Simulation summary

When Ba₃Al₂Ge₂ in Immm, no. 71 is calculated with r2SCAN, the plasma energy ħω_p along a is 2.9 eV, the plasma frequency along the b axis is 2.0 eV and the ħω_p,c is 0.61 eV.

When Ca₂Ni₆P₅ in I4/mmm, no. 139 is calculated with r2SCAN, the plasma energy ħω_p along a is 4.5 eV and the ħω_p,c is 3.3 eV.

We ran r2SCAN on ZrGeTe in P4/nmm, no. 129 and found that its free-carrier plasma frequency is 3.4 eV, its r.m.s. band velocity at the Fermi level is 0.72 ×10⁶ m/s, its Allen–Dynes logarithmically averaged phonon energy is 16 meV, its λ-weighted rms phonon frequency √⟨ω²⟩ is 21 meV, its electron-phonon coupling constant λ times mean square phonon energy is 81 meV² and its phonon energy at which the cumulative electron-phonon coupling λ(ω) reaches half its total is 22 meV.

When Ti₂ZnC MAX phase is calculated with r2SCAN, the free-carrier plasma frequency is 4.2 eV, the r.m.s. band velocity at the Fermi level is 0.44 ×10⁶ m/s, the Allen–Dynes logarithmically averaged phonon energy is 16 meV, the λ-weighted rms phonon frequency √⟨ω²⟩ is 31 meV, the electron-phonon coupling constant λ times mean square phonon energy is 420 meV² and the phonon energy at which the cumulative electron-phonon coupling λ(ω) reaches half its total is 12 meV.